Simulation summary

compound & symmetry & method & result \\
\hline
Ca2RuZn3 & R-3m & r2SCAN meta-GGA & cell volume V (hexagonal axes) 334.3 Å³; number of atoms in the cell 18; volume per atom 18.57 Å³ \\
TlPd2TiO5 & Cmmm & r2SCAN meta-GGA & cell volume V (Z = 8) 925.2 Å³ \\
TiVN2 & R-3m & PET-OMat-S (machine-learned potential) & cell volume V (hexagonal axes, 24 atoms) 220.7 Å³ \\
Cu2Co2AsSb & P4mm & GGA-PBE & cell volume V 87.42 Å³; number of formula units Z 1 \\
TiN & P63/mmc & r2SCAN meta-GGA & cell volume V 44.49 Å³; number of atoms in the cell 4 \\
Cu7Sn & Fm-3m & r2SCAN meta-GGA & cell volume V (32 atoms) 409.0 Å³ \\
Rb3TaTe5 & P63/m & r2SCAN meta-GGA & cell volume V (18 atoms) 678.8 Å³; volume per atom 37.71 Å³ \\
B3P2Bi & P3m1 & r2SCAN meta-GGA & cell volume V 172.9 Å³; number of formula units Z 2; volume per atom 14.41 Å³ \\
Li2NiW2O8 & P-1 & r2SCAN meta-GGA & cell volume V 133.1 Å³; number of formula units Z 1; volume per atom 10.24 Å³ \\
UMn2Ge2 & I4/mmm & GGA-PBEsol & cell volume V (10 atoms) 158.2 Å³ \\
SrBaZnN2 & I4mm & SevenNet-l3i5 (machine-learned potential) & cell volume V 214.7 Å³; number of atoms in the cell 10; volume per atom 21.47 Å³ \\
Ti3Mo3Al4 & Amm2 & GGA-PBEsol & cell volume V (Z = 2) 309.9 Å³; volume per atom 15.49 Å³ \\
HgZn2PSb & P4mm & GGA-PBE & cell volume V 126.6 Å³; number of formula units Z 1 \\
Nb5B2HSe & I4/mcm & r2SCAN meta-GGA & cell volume V 462.6 Å³; number of formula units Z 4; volume per atom 12.85 Å³ \\
In4AlP2Sb3 & R3m & MACE-MPA-0 (machine-learned potential) & cell volume V (hexagonal axes) 916.7 Å³; number of formula units Z 3; volume per atom 30.56 Å³ \\
YSi2 & P6/mmm & r2SCAN meta-GGA & cell volume V (3 atoms) 57.43 Å³ \\
V2FeNiSn2 & I-42d & r2SCAN meta-GGA & cell volume V 387.4 Å³; number of formula units Z 4 \\
RbKNaTlF6 & P21 & HSEsol & cell volume V (20 atoms) 349.2 Å³; volume per atom 17.46 Å³ \\
CaMn2O3 & Cmmm & r2SCAN meta-GGA & cell volume V (12 atoms) 148.4 Å³ \\
YNbO4 & P-4m2 & MACE-MPA-0 (machine-learned potential) & cell volume V 70.76 Å³; number of atoms in the cell 6; volume per atom 11.79 Å³ \\
Ir3Rh2Cu2 & Imm2 & GGA-PBEsol & cell volume V 185.1 Å³; number of formula units Z 2 \\
Pd2Al3 & P63/mmc & PET-OMat-S (machine-learned potential) & cell volume V (Z = 2) 173.6 Å³ \\
TaFe2As3 & Pmn21 & r²SCAN+rVV10 & cell volume V (Z = 12) 1084 Å³; volume per atom 15.05 Å³ \\
WC-type ZrTe & - & PET-OMAD-S (machine-learned potential) & cell volume V 46.80 Å³; number of atoms in the cell 2 \\